1. Zr8NiRuGa2 (space group P422): HSE06 volume of the unit cell (12 atoms) 237.7 Å³
2. PtAg (space group Pm-3m): PBEsol cell volume 31.54 Å³, number of formula units Z 1
3. NiY (space group No. 221): HSE06 unit-cell volume 38.37 Å³, number of atoms in the cell 2
4. LaYScAlO6 (space group R3): MACE-MPA-0+D3(BJ) (machine-learned potential) unit-cell volume (hexagonal axes, 30 atoms) 352.9 Å³, volume per atom 11.76 Å³
5. O8Sr6Zr (space group No. 225): r²SCAN+rVV10 unit-cell volume 1033 Å³, number of atoms in the cell 60
6. In4GaP3As2 (space group Imm2): PET-OMAD-S (machine-learned potential) cell volume 506.0 Å³, number of atoms in the cell 20
7. HfZrO2S2 (space group P4mm): HSE06 unit cell volume 80.94 Å³, number of formula units Z 1, volume per atom 13.49 Å³
8. Hf4PdGa (space group I422): AM05 unit-cell volume 227.6 Å³, number of formula units Z 2, volume per atom 18.97 Å³